[PET-OMat, anharmonic (SCPH), at 300 K (on a structure that the potential relaxed and DFT didn't)] rubidium sodium nickel fluoride RbNaNiF6 in R3m, No. 160, temperature: 300: SCPH atomic volume at room temperature using a machine learning interatomic potential = 17.46 Å³ per atom